Simulation summary

| Compound | Space group | System | Functional | Result |
|---|---|---|---|---|
| Sr2GeAs2 | P2_1/c | - | r2SCAN+rVV10 | hull distance 23 meV atom⁻¹; cohesive energy per atom 3.87 eV/atom; mass density 4.82 g cm⁻³ |
| Ba2Rh3InSn4 | P-4m2 | - | DFT (r2SCAN) | interband ε2 at 0.5 eV 68; interband ε2 at 0.75 eV 37; interband ε2 at 1 eV 30; interband ε2 at 1.25 eV 23; interband ε2 at 1.5 eV 15; interband ε2 at 2 eV 15 |
| HfCo4Ag | F-43m | substitutional copper on the silver site (Cu_Ag), 1 in 4 | vdW-DF-cx | electronic DOS in a window of about ±0.4 eV centered on the Fermi energy 1.250 states/eV per atom; spin polarisation in the vicinity of the Fermi level -59.30 %; total spin moment ms of the cell 18.23 Bohr magnetons; maximum site-projected spin moment 1.298 Bohr magnetons |
| BaIrP | P2_13 | - | PBEsol with spin–orbit coupling | TCR at 300 K 0.38 % per K; 77 K resistivity 12 uOhm cm; 8 nm wire resistivity at 300 K along the best of three axes 120 uOhm cm; current-weighted electron mean free path at 300 K 5.6 nm; transport relaxation time τtr (Drude model, 300 K) 13 fs; electronic thermal conductivity κe at 300 K estimated using the Wiedemann-Franz law 9.0 W/(m·K) |